* Sc8CoGa3 [P63mc]: r²SCAN average volume per atom 20.0 Å³/atom
* AgGa3 [Pm-3m]: r²SCAN crystallographic density D_x 7.45 g/cm³, formation energy ΔE_cp relative to the most competing phases 147 meV atom⁻¹, atomisation energy per atom 2.70 eV/atom, N(E_F) 0.41 per eV per atom
* xenotime O4PY, N_O defect, in the growth that favours it most: r2SCAN with HSE06 band edges formation energy (charge 0, Fermi level at VBM) 2.21 eV, formation energy (charge -1, Fermi level at VBM) 5.07 eV
* Al3Au6Sr2 [R-3c, no. 167]: r²SCAN σ_abs/V for a small spherical nanoparticle in water at λ = 400–700 nm 22 μm²/μm³, σ_abs/V for a small spherical nanoparticle in water at λ = 700–1350 nm 4.6 μm²/μm³
* 2D heterostructure HfSeS/MoxW1−xTe2 (x = 0.5): r2SCAN+rVV10 with HSE06 band edges conduction band discontinuity ΔE_c (positive if higher in HfSeS) -1.02 eV
* As3GeSe4Y8 [R-3m, no. 166]: r²SCAN ΔH_f -1.91 eV/atom
* C10H13N2O7Re [P-1, no. 2]: r2SCAN+rVV10 closest H–O contact distance 1.01 Å, closest N–H contact distance 1.02 Å, closest H–C contact distance 1.09 Å, closest C–O contact distance 1.16 Å, closest N–C contact distance 1.48 Å, closest Re–C contact distance 1.90 Å
* AgAl2Sc4Zn [R-3m, no. 166]: r²SCAN density of states at the Fermi level 0.66 per eV per atom
* Ag8Ga2Zn [C2/m, no. 12]: r²SCAN number of 4p electrons per gallium atom in filled states 2.6, normalized first moment of the occupied Ga 4p projected density of states about E_F -3.51 eV
* Ca3Co2O6 [C2/c, no. 15], (001) slab, terminated by O over CaCo and, on the other side, terminated by Ca over O: r2SCAN+U mean surface energy γ 1.29 J/m², position of filled surface states above the valence band edge 0.63 eV, mean tensile surface stress τ (in-plane average) -0.8 N/m
* O4PbSn [Cmmm, no. 65]: r2SCAN0 average volume per atom 12.6 Å³/atom
* HgZnSeS [R3m]: r2SCAN + SOC (remark: The undoped crystal's own electrons and holes change the coefficient by 10 μV/K or more up to 10¹⁸ per cm³ at 600 K and up to 10¹⁹ at 900 K, and the second set's often at heavier doping and lower temperature too. Those values hang on the gap, and on giving electrons and holes the same relaxation time. r2SCAN usually makes a gap too narrow. HSE06 gives these bands a gap of 1.18 eV) undoped Seebeck coefficient α at 600 K (scattering rate ∝ DOS) -483 μV/K, undoped Seebeck coefficient α at 900 K (scattering rate ∝ DOS) -308 μV/K
* Mg4Pd3Pt2 [P-3m1, no. 164]: r²SCAN Pd 4d contribution to N(E_F) in states per eV per Pd atom 0.20, Pt 5d contribution to N(E_F) in states per eV per Pt atom 0.16
* Na2CuPd2O6 [C2/m]: r²SCAN ΔH_f -0.97 eV/atom
* NaCuTiS3 [Pnma]: HSE06 + SOC intrinsic Seebeck coefficient along the a axis at 600 K -722 μV/K, Seebeck coefficient S_b of the undoped material at 600 K 122 μV/K, Seebeck coefficient S_b of the undoped material at 900 K 69 μV/K, intrinsic S_cc(600 K) 719 μV/K, intrinsic S_cc(900 K) 522 μV/K
* AuGa3Y [I-4m2, no. 119]: r²SCAN lightness (L*) 80, CIELAB red-green coordinate a* -2, CIE b* -4, chroma in the CIE L*a*b* colour space 4
* La2CoIr3Si4 [P-4m2]: r²SCAN elastic stiffness constant C11 278 GPa, elastic stiffness constant C12 96.8 GPa, elastic stiffness constant C13 92.3 GPa, elastic stiffness constant C33 180 GPa, elastic stiffness constant C44 108 GPa, elastic stiffness constant C66 103 GPa
* Cl12Mg5Zn [C2/m, no. 12]: r2SCAN+rVV10 computed band gap 5.69 eV
* C10H10Br2Cu2N2 [P-1]: r2SCAN+rVV10 K/G 3.02, longitudinal sound velocity 3.13 km/s, shear-wave speed c_s 1.50 km/s, mean sound speed 1.69 km/s, Debye temperature 229 K, minimum lattice thermal conductivity 0.71 W m⁻¹ K⁻¹
* Ga2PdYb [Cmcm, no. 63]: r²SCAN density of states at the Fermi level 0.91 per eV per atom
* Ga4S4SeTe [Imm2, no. 44]: GGA-PBEsol (remark: doubtful: the k-mesh, or the interpolation on it, may be too coarse) mean linear expansion coefficient α at 300 K 8.816 10⁻⁶/K, average Grüneisen parameter at 300 K 0.484
* ScNiSi3 [Cmmm]: r²SCAN crystallographic density D_x 4.14 g/cm³, formation energy ΔE_cp relative to the most competing phases -21 meV atom⁻¹, atomisation energy per atom 5.17 eV/atom, N(E_F) 0.24 per eV per atom; vs lab value: ScNiSi3 (Amm2): density 4.09 g/cm³ (measured density)
* K3CrPu2Te6 [C2/m]: r2SCAN+rVV10 ΔH_f -1.20 eV/atom
* Rh(001)/BaO-terminated BaSnO3(001) (cubic perovskite type): r2SCAN+rVV10 with HSE06 band edges n-type SBH -0.15 eV